DFT results

Nb5Ir7 (Pmm2) by r²SCAN -> energy above the hull (EAH) 96 meV/atom, cohesive energy E_c 7.36 eV/atom, electronic density of states at the Fermi level N(E_F) 0.88 per eV per atom, γ_bare 24.8 mJ/(mol K²), theoretical density 16.07 g cm⁻³, formation energy per atom including spin-orbit coupling -0.524 eV/atom
tetragonal ScRh₄CuIn₂ (P4/mmm) by r²SCAN -> energy above the hull (EAH) 8 meV/atom, cohesive energy E_c 4.90 eV/atom, electronic density of states at the Fermi level N(E_F) 0.40 per eV per atom, γ_bare 7.60 mJ/(mol K²), theoretical density 10.08 g cm⁻³
Au2P2S6 (C2/m) by r2SCAN+rVV10 -> energy above the hull (EAH) 38 meV/atom, cohesive energy E_c 3.45 eV/atom, electronic density of states at the Fermi level N(E_F) 0.13 per eV per atom, γ_bare 3.0 mJ/(mol K²), theoretical density 4.97 g cm⁻³, formation energy per atom including spin-orbit coupling -0.134 eV/atom
Sr2IO6 (P4/mnc) by r²SCAN -> energy above the hull (EAH) 139 meV/atom, cohesive energy E_c 4.08 eV/atom, electronic density of states at the Fermi level N(E_F) 0.12 per eV per atom, γ_bare 2.43 mJ/(mol K²), theoretical density 4.95 g cm⁻³, formation energy per atom including spin-orbit coupling -1.641 eV/atom
cubic PtSnGe (F4̄3m) by r²SCAN -> energy above the hull (EAH) 81 meV/atom, cohesive energy E_c 4.60 eV/atom, electronic density of states at the Fermi level N(E_F) 0.33 per eV per atom, γ_bare 2.31 mJ/(mol K²), theoretical density 10.43 g cm⁻³, formation energy per atom including spin-orbit coupling -0.309 eV/atom
monoclinic ScAg₂Au₈ (C2/m) by r²SCAN -> energy above the hull (EAH) 14 meV/atom, cohesive energy E_c 3.66 eV/atom, electronic density of states at the Fermi level N(E_F) 0.28 per eV per atom, γ_bare 7.3 mJ/(mol K²), theoretical density 15.74 g cm⁻³, formation energy per atom including spin-orbit coupling -0.290 eV/atom
monoclinic Ta₅Cr (C2/m) by r²SCAN -> energy above the hull (EAH) 78 meV/atom, cohesive energy E_c 7.14 eV/atom, electronic density of states at the Fermi level N(E_F) 1.10 per eV per atom, γ_bare 15.54 mJ/(mol K²), theoretical density 15.57 g cm⁻³, formation energy per atom including spin-orbit coupling 0.064 eV/atom
monoclinic La₂Au₂Ga₃ (C2/m) by r²SCAN -> energy above the hull (EAH) 116 meV/atom, cohesive energy E_c 4.04 eV/atom, electronic density of states at the Fermi level N(E_F) 0.58 per eV per atom, γ_bare 9.52 mJ/(mol K²), theoretical density 9.43 g cm⁻³, formation energy per atom including spin-orbit coupling -0.742 eV/atom
orthorhombic MnCo₅Zn₆ (Immm) by r²SCAN -> energy above the hull (EAH) 48 meV/atom, cohesive energy E_c 3.02 eV/atom, electronic density of states at the Fermi level N(E_F) 0.41 per eV per atom, γ_bare 11.5 mJ/(mol K²), theoretical density 8.29 g cm⁻³
tetragonal SrPt₂SnGe (P4/nmm) by r²SCAN -> energy above the hull (EAH) 5 meV/atom, cohesive energy E_c 4.91 eV/atom, electronic density of states at the Fermi level N(E_F) 0.41 per eV per atom, γ_bare 4.85 mJ/(mol K²), theoretical density 10.46 g cm⁻³, formation energy per atom including spin-orbit coupling -0.827 eV/atom
monoclinic VFe₃Co (P2₁/m) by r²SCAN -> energy above the hull (EAH) 35 meV/atom, cohesive energy E_c 4.81 eV/atom, electronic density of states at the Fermi level N(E_F) 0.48 per eV per atom, γ_bare 5.65 mJ/(mol K²), theoretical density 7.74 g cm⁻³
orthorhombic YPt₄Al (Cmmm) by r²SCAN -> energy above the hull (EAH) 42 meV/atom, cohesive energy E_c 6.14 eV/atom, electronic density of states at the Fermi level N(E_F) 0.30 per eV per atom, γ_bare 4.26 mJ/(mol K²), theoretical density 14.15 g cm⁻³, formation energy per atom including spin-orbit coupling -1.041 eV/atom